Computed values

1. tetragonal Fe3Co4Si (I4/mmm): DFT (r2SCAN) magnetic moment per formula unit 15.72 μB
2. cubic MnFe6Ge (Fm-3m): DFT (r2SCAN) magnetic moment per formula unit 10.33 μB
3. orthorhombic Sc6Ni2In (Immm): DFT (r2SCAN) magnetic moment per formula unit 0.00 μB
4. hexagonal MgTiO2 (P63/mmc): r2SCANh magnetic moment per formula unit 0.00 μB
5. monoclinic MnPtSeS3 (Cm): r2SCAN+rVV10 (remark: another spin order may be lower) magnetic moment per formula unit 3.02 μB
6. monoclinic CuCd3Os4O14 (C2): r2SCAN+U magnetic moment per formula unit 0.00 μB
7. cubic Mo4Cr3WMn4Al4 (P-43m): DFT (PBEsol) (remark: another spin order may be lower) magnetic moment per formula unit 7.87 μB
8. hexagonal K3Mo2Br9 (P63/m): r2SCAN+U+rVV10 magnetic moment per formula unit 0.00 μB